Computed values

B2 IrAl [Pm-3m]
functional: r²SCAN
conventional cell volume (2 atoms): 26.80 Å³

6H-B phase of Ba3NiSb2O9
functional: HSEsol
conventional cell volume: 404.1 Å³
number of formula units Z: 2

triclinic Ge3(PO4)F3 [P1]
functional: r²SCAN
conventional cell volume: 180.0 Å³
number of formula units Z: 1

Cu8SnGe [P422]
functional: PET-OMat-S (machine-learned potential)
conventional cell volume: 145.0 Å³
number of formula units Z: 1

tetragonal K2TeCl4I2 [I4/m]
functional: r²SCAN-L
conventional cell volume: 608.2 Å³
number of atoms in the cell: 18
volume per atom: 33.79 Å³

Mo2VReS8 [P-6m2]
functional: PBE+D3(BJ)
conventional cell volume: 203.8 Å³
number of atoms in the cell: 12

tetragonal LuAgF4 [P4/mmm]
functional: PET-MAD-S 1.6 (machine-learned potential)
conventional cell volume: 81.88 Å³
number of atoms in the cell: 6
volume per atom: 13.65 Å³

Cs4ZnSe3 [P213]
functional: r²SCAN+rVV10
conventional cell volume: 1246 Å³
number of formula units Z: 4
volume per atom: 38.93 Å³

orthorhombic Ba2PbI6 [Immm]
functional: r²SCAN+rVV10
conventional cell volume (Z = 2): 801.9 Å³

orthorhombic MgMnO3 [Cmcm]
functional: r²SCAN+U
conventional cell volume (20 atoms): 180.4 Å³

monoclinic HfO2 [P21/c]
functional: AM05
conventional cell volume (12 atoms): 135.6 Å³
volume per atom: 11.30 Å³

trigonal Zr2WN4 [P-3c1]
functional: r²SCAN
conventional cell volume: 512.0 Å³
number of atoms in the cell: 42